DFT results

* CoIr (R-3m): DFT-r2SCAN perceptual lightness L* 88, redness (a*) 0.00, b* 5, colour coordinate C* (CIELAB) 5
* Rh8InSb2 (Immm): DFT-r2SCAN perceptual lightness L* 84, redness (a*) 1, b* 1, colour coordinate C* (CIELAB) 1